Simulation summary

Crystal	Space group	Method	Result
Y3Au2Al3	P-62m	r2SCAN	cell volume V (8 atoms) 179.6 Å³
HfTi3O8	C2/m, monoclinic	CHGNet 0.3.0 (machine-learned potential)	cell volume (24 atoms) 267.9 Å³
Hf2ZrTiO8	Cmmm, orthorhombic	r2SCAN	unit cell volume (24 atoms) 288.3 Å³
Cu2PSe3	Imm2, orthorhombic	r2SCAN	volume of the unit cell (12 atoms) 246.6 Å³
Sc2GaN3	Pmmm, orthorhombic	LDA	unit-cell volume 124.5 Å³; number of atoms in the cell 12
TaNbP2	P-6m2, hexagonal	r2SCAN+rVV10	unit cell volume (4 atoms) 63.20 Å³
KLi3Au2	P4/nmm, tetragonal	r2SCAN	unit cell volume 315.2 Å³; number of formula units Z 2
Cu4SiCO6	C2, monoclinic	PET-OMat-S (machine-learned potential)	unit-cell volume 351.2 Å³; number of atoms in the cell 24